Formula; Symmetry; System; Functional; Remark; Result; experiment
Pb3BiNiNb3O13; Cc; temperature: 300; Boltzmann equation in PET-OMat, on a structure that the potential relaxed and DFT didn't; -; average phonon broadening relative to mode frequency at 300 K from the BTE with a machine-learning force field 11.59 %; -
ordered LiTa0.5Nb0.5O3; P4mm; -; r²SCAN; -; "elastic stiffness C11 287 GPa; elastic stiffness C12 85.8 GPa; elastic stiffness C13 86.2 GPa; elastic stiffness C33 165 GPa; elastic stiffness C44 42.9 GPa; elastic stiffness C66 133 GPa"; -
GdZrO4; Pbam; -; r2SCAN+rVV10; -; volume 11.7 Å3/atom; -
Rh2AuIn; Fm-3m; -; r²SCAN; -; density of states at the Fermi level with spin-orbit coupling 1.02 per eV per atom; -
glassy Ge–Te–Se (17 at.% Ge, 45 at.% Te and 38 at.% Se); -; -; r2SCAN+rVV10; a learned potential made the glass; "density ρ 4.963 g/cm^3; Young's modulus E 17.121 GPa; mean coordination 2.407; mean bond distance 2.553 Å; E_form -0.037 eV atom⁻¹"; -
inverse perovskite Sc3InC; -; -; HSE06+SOC; -; "intrinsic Seebeck coefficient at 300 K with DOS scattering 27 uV/K; intrinsic Seebeck coefficient at 600 K with DOS scattering 28 uV/K; intrinsic Seebeck coefficient at 900 K with DOS scattering 22 uV/K"; -
UCu2Ge2; I4/mmm; -; r²SCAN; -; net magnetization 0.00 μB per atom; saturation moment per atom = 0.176 μB
Ba3Au2P4; C2/m; -; HSE; -; computed band gap 0.00 eV; -
K2PaF6; P42/mnm; -; r²SCAN; -; "Pa-projected spin moment magnitude from a calculation with spin-orbit coupling 0.74 Bohr magnetons; total spin magnetic moment with spin-orbit coupling 0.95 μB per formula unit"; -
MnFeAlSi; Pmmm; -; r²SCAN; -; "modulus of elasticity in shear 91.2 GPa; elastic modulus 226 GPa; Poisson ratio (ν) 0.24; density ρ 5.58 g/cm^3; modulus of hydrostatic compression 145 GPa; universal anisotropy index A^U 0.80"; -
Cr6N; P-31m; -; BLYP; -; formation energy 0.04 eV atom⁻¹; -
LaCuGa3; I4mm; -; r²SCAN; -; "one-dimensional rms displacement of La atoms at 0 K 0.035 Å; one-dimensional rms displacement of Cu atoms at 0 K 0.045 Å; one-dimensional rms displacement of Ga atoms at 0 K 0.044 Å"; -
ZrIn3; I4/mmm; (114)-oriented surface, ZrIn3 termination above ZrIn3; r²SCAN; -; electron work function 4.09 eV; -
VSbO5; C2/c; (11-1)-oriented surface, half a layer of Sb termination above O, from the bulk band edges; HSE; -; valence band maximum below the vacuum level 8.13 eV; -
PdAg5Au6; C2/m; -; r²SCAN; -; "ħω_p 7.33 eV; Fermi velocity v_F (rms) 11.5 ×10⁵ m/s; figure of merit ρ_0λ 11.0 ×10⁻¹⁶ Ω m²; lowest plasma frequency ω_p 6.76 eV; plasma frequency along the direction where it is highest 7.89 eV; product of bulk resistivity and mean free path (ρ_0λ) along the optimal axis 9.74 ×10⁻¹⁶ Ω m²"; -
C2H24Co2N22O8; P-1; -; r2SCAN+rVV10; -; conduction-band effective mass at 4° to the b direction 17 m_e; -
AuO; C2/m; -; r2SCAN+rVV10; -; formation energy -0.08 eV atom⁻¹; -
SrScMg2; P4/mmm; -; r²SCAN; -; "R at λ = 450 nm 54 %; R at λ = 550 nm 50 %; R at λ = 633 nm 50 %; R at λ = 650 nm 51 %"; -
Hf4NbIr3; I4/mmm; -; r²SCAN; -; "average QTAIM atomic volume of Hf 13.2 Å^3; average QTAIM atomic volume of Nb 18.3 Å^3; average QTAIM atomic volume of Ir 23.4 Å^3"; -
CoNi2Te2; Ibam; (010) surface, 10.4 Å film; r²SCAN; -; electron work function 4.39 eV; -
Zn10GaTi12N24; P1; -; r²SCAN; -; volume 12.2 Å3/atom; -
Ti8Al; I4/mmm; -; r²SCAN; -; net magnetization 0.00 μB per atom; -
YMnSiN; P4/nmm; -; r²SCAN; -; "N 2p orbital occupancy per atom 4.2; centroid of the occupied N 2p PDOS (E_F = 0) -4.28 eV"; -
orthorhombic-I ZrO2; Pbca; -; GW (G0W0 from r2SCAN); -; computed band gap 5.72 eV; ZrO2 (phase not stated): band gap = 5.8 eV
CaYAl; P63/mmc; -; r²SCAN; -; electronic DOS at the Fermi energy 0.21 per eV per atom; -
Rb2Se5; C2/m; (010)-oriented surface, t_film = 8.5 Å; HSE; -; "average nearest-neighbour interatomic distance 2.668 Å; film thickness (nucleus to nucleus) 7.824 Å; separation of the closest pair of atoms 2.327 Å"; -
MgPuBr4; P2/m; -; r2SCAN+rVV10; -; volume magnetization μ_0M 0.39 T; -
RhCuGa2; I-4m2; -; SCAN; doubtful: it includes the strain energy of another functional's geometry; formation energy -0.41 eV atom⁻¹; -
Y2Ru2Ge2C; C2/m; -; r²SCAN; -; electronic DOS at the Fermi energy 0.50 per eV per atom; -
α-Al2O3; -; Ge substituting for Al next to Si substituting for Al; HSE; -; "binding energy of the complex (Ge_Al^+1 + Si_Al^+1 -> (Ge_Al–Si_Al)^+2, energy cost of separating the pair) -0.42 eV; binding energy of the complex (Ge_Al^-1 + Si_Al^+1 -> (Ge_Al–Si_Al)^0, energy cost of separating the pair) 0.57 eV; binding energy of the complex (Ge_Al^-1 + Si_Al^-1 -> (Ge_Al–Si_Al)^-2, energy cost of separating the pair) 1.34 eV"; -
Sc5FeTe4; I4/m; at 0.5 GPa; GGA-PBEsol; -; volume 23.3 Å3/atom; -
C9H17NO6; P21; -; r2SCAN+rVV10; -; "energy above the ground-state hull 132 meV atom⁻¹; E_coh per atom 4.48 eV atom⁻¹; density ρ 1.54 g/cm^3"; -